Computed values

Crystal; Symmetry; Functional; Result
monoclinic Ag3Cu5O4; Cm, monoclinic; PBEsol; "conventional cell volume 338.4 Å³; number of atoms in the cell 24"
Ag2ZnSnTeS3; P1; HSE06; "conventional cell volume 202.8 Å³; number of atoms in the cell 8; volume per atom 25.35 Å³"
tetragonal Cs3Li2SiSe2; P-42m, tetragonal; r2SCAN+rVV10; conventional cell volume (32 atoms) 998.4 Å³
cubic InGe; Pm-3m, cubic; SCAN; conventional cell volume (Z = 1) 43.84 Å³
orthorhombic In4AlPSb4; Imm2, orthorhombic; r²SCAN; conventional cell volume (20 atoms) 635.3 Å³
trigonal Mo3MnGa2C2; P3m1, trigonal; PET-OMat-S (machine-learned potential); "conventional cell volume 102.9 Å³; number of formula units Z 1"
RbNaZnTe2; C2/m; r²SCAN; "conventional cell volume 755.2 Å³; number of atoms in the cell 20; volume per atom 37.76 Å³"
tetragonal Zr4Ta4AgAu3; I4mm, tetragonal; r²SCAN; conventional cell volume (24 atoms) 460.3 Å³
filled skutterudite LaFe4P12; -; LDA; conventional cell volume (34 atoms) 458.8 Å³
NiSi2; Fm-3m; LDA; "conventional cell volume (Z = 4) 153.4 Å³; volume per atom 12.79 Å³"
trigonal Cs2PtF6 (caesium hexafluoroplatinate(IV)); P-3m1, trigonal; CHGNet 0.3.0 (machine-learned potential); conventional cell volume (9 atoms) 182.9 Å³
hexagonal Sr2AuCuP2; P-6m2, hexagonal; PBEsol; conventional cell volume (6 atoms) 128.3 Å³